At the G0W0 from HSE06 level, RhVO4 (Cmm2) (start: HSE06) shows a least direct gap by G0W0 from HSE06 of 1.08 eV.

According to G0W0 from HSE06, K$_3$SeS$_2$ (Immm, no. 71) (start: HSE06) has a least direct gap by G0W0 from HSE06 of 4.17 eV and an excess of the least direct gap over the band gap by G0W0 from HSE06 of 0.05 eV.

At the G0W0 from HSE06 level, MgZnTeSe (R3m) shows a least direct gap by G0W0 from HSE06 of 3.21 eV and an excess of the least direct gap over the band gap by G0W0 from HSE06 of 0.00 eV.

At the G0W0 from HSE06 level, Rb$_2$Ba$_2$O$_3$ (C2/m, no. 12) shows a least direct gap by G0W0 from HSE06 of 3.32 eV and an excess of the least direct gap over the band gap by G0W0 from HSE06 of 0.42 eV.

According to G0W0 from HSE06, BiF5 (I4/m) has a least direct gap by G0W0 from HSE06 of 6.73 eV and an excess of the least direct gap over the band gap by G0W0 from HSE06 of 0.32 eV.

In experiments on MgSe (zinc blende, F-43m), the band gap is 4.05 eV (300 K). According to G0W0 from HSE06, MgSe (I-43m, no. 217) has a least direct gap by G0W0 from HSE06 of 5.27 eV and an excess of the least direct gap over the band gap by G0W0 from HSE06 of 0.27 eV.

According to G0W0 from HSE06, Cs$_3$V$_2$O$_3$(O$_2$)F$_5$ (P-1, no. 2) (start: HSE06) has a least direct gap by G0W0 from HSE06 of 5.92 eV and an excess of the least direct gap over the band gap by G0W0 from HSE06 of 0.00 eV.

According to G0W0 from HSE06, KAuS (Cmcm, no. 63) has a least direct gap by G0W0 from HSE06 of 4.11 eV and an excess of the least direct gap over the band gap by G0W0 from HSE06 of 0.25 eV.